At the HISS level, monoclinic MgMn3STe3 in C2, No. 5 (remark: doubtful) shows a computed band-gap energy of 2.75 eV. At the r2SCAN level, hexagonal MgCu3B in P6_3/mmc, No. 194 shows a computed band-gap energy of 0.00 eV. According to HSE06, hexagonal Pb3Si3N8 in P-6, No. 174 (biaxially strained by +1.6% in the (0001) plane) has a computed band-gap energy of 1.11 eV. At the HSE06 level, monoclinic NaVTeO5 in P2_1/c, No. 14 shows a computed band-gap energy of 4.31 eV. At the PBE0 level, cubic calcium hydride in Fm-3m, No. 225 (relaxed from the fluorite structure) shows a computed band-gap energy of 1.93 eV. According to HSE06, CuBe2GaSe4 in I-42m has a computed band-gap energy of 2.77 eV. According to r2SCAN, orthorhombic CaCd3O4 in Cmmm, No. 65 has a computed band-gap energy of 0.79 eV. At the HSE06 level, monoclinic Pd3SbAs in C2/m, No. 12 shows a computed band-gap energy of 0.00 eV. At the PBEsol level, trigonal MgAs2O6 in P-31m, No. 162 shows a computed band-gap energy of 3.17 eV. At the r2SCAN+SOC level, orthorhombic Ru6Ag6CuNi3 in Fmm2, No. 42 (shear strain of +2.25% between the [001] and [100] directions) shows a computed band-gap energy of 0.00 eV. At the HSE06 level, orthorhombic Al3GaP2AsSb in Pmm2, No. 25 shows a computed band-gap energy of 1.25 eV. At the r2SCAN level, trigonal LiAsTeO6 in P-31c, No. 163 shows a computed band-gap energy of 3.49 eV. According to SCAN, cubic Mg7Sn in Fm-3m, No. 225 (biaxially strained by +1% in the (001) plane) has a computed band-gap energy of 0.00 eV. According to HSEsol, monoclinic LuAgTeSe in P2/m, No. 10 has a computed band-gap energy of 1.28 eV. At the r2SCAN level, gamma-Ca2SiO4 in Pnma shows a computed band-gap energy of 4.80 eV. According to HSE06, monoclinic KZnAsSe3 in P2_1/m, No. 11 has a computed band-gap energy of 1.78 eV.